Simulation summary

We ran r²SCAN+rVV10 on AlRu₂Si (No. 225) ([110] axis strained uniaxially by -0.5%) and found that its density of states within about 0.2 eV of the Fermi level is 0.389 states/eV per atom and its mean Fermi velocity is 6.674 10⁵ m/s.

We ran r2SCAN meta-GGA on Am₂RbF₈ (No. 12) and found that its states at Fermi level with spin-orbit coupling is 0.96 per eV per atom.

We ran HSE06+BSE on PbSrH₂O₂ClBr (No. 156) ((1,1) superlattice) and found that its median energy of the optical transitions is 6.621 eV.

We ran r2SCAN meta-GGA on Ga₄RhFeSc₂ (No. 38) and found that its log moment slope with log volume is 0.95.

We ran r²SCAN+U on the (110) surface of MnFeO(BO3) (Pnma) (ending in half a plane of O over B, from the bulk band edges) and found that its surface electron affinity is 3.97 eV.

We ran r²SCAN + SOC on n-type carriers in PtCuAsS₂ (No. 36) (remark: The undoped crystal's own electrons and holes change the coefficient by 10 μV/K or more up to 10²⁰ per cm³ at 300 K, up to 10²⁰ at 600 K and up to 10²¹ at 900 K, and the second set's often at heavier doping and lower temperature too. Those values hang on the overlap, and on giving electrons and holes the same relaxation time. r2SCAN can close a real gap. HSE06 gives these bands a gap of 0.43 eV) and found that its Seebeck coefficient at 900 K (doping 1e+18 per cm³) is -42 μV/K, its Seebeck coefficient at 900 K (doping 1e+19 per cm³) is -46 μV/K, its Seebeck coefficient at 900 K (doping 1e+20 per cm³) is -75 μV/K and its Seebeck coefficient at 900 K (doping 1e+21 per cm³) is -128 μV/K.

We ran r²SCAN with HSE06 band edges on an Al atom occupying a Zr lattice site (Al_Zr) in lead zirconate titanate 50/50 (No. 160) (growth conditions giving the lowest defect formation energy) (remark: further charges may be stable) and found that its formation energy with Fermi level in mid gap is -0.07 eV.

When Cu₂AgPS₄ (110) (No. 31) is calculated with r2SCAN meta-GGA, the surface energy is 0.23 J/m2.